First-principles data

Calculations on Sn_Si substitutional impurity at the MoSi2(001)∥Si(110) interface (impurity sheet density 1.59×10¹⁴ cm⁻²) with HSE06 hybrid DFT (remark: an idealized interface; the same calculation in r2SCAN failed its lab check) yield a shift of the electron barrier (doped less clean) of -0.08 eV.